Calculated properties

crystal  symmetry  case  functional  calculated smallest direct gap [eV]
IrN2  P21/c  +1.2% uniaxial strain along [010]  rVV10  1.049